Computed values

compound & symmetry & case & theory & conduction-band deformation potential [eV] \\
\hline
orthorhombic Sc$_{2}$TeS$_{2}$ & #71 & temperature: 300, bands: hse06, carriers: electrons, doping: 19 & strained cells' levels (r2SCAN, without spin-orbit coupling) & 3.6 \\